According to DFT-HSE06, the (Li$_{i}$–Zn$_{Ga}$) defect complex in beta-gallium oxide [C2/m] (remark: shallow levels aren't counted) has a maximum stable charge of 2 e and a lowest stable charge state of 0 e.
At the DFT-HSE06 level, the (Zr$_{Hf}$–Lu$_{Hf}$) defect complex in monoclinic hafnium oxide (remark: shallow levels aren't counted) shows a maximum stable charge of 1 e and a lowest stable charge state of -1 e.